{"compound": "B4Fe3GdO12", "space_group": "R32", "method": "r2SCAN+D4", "formation energy [eV/atom]": -2.4}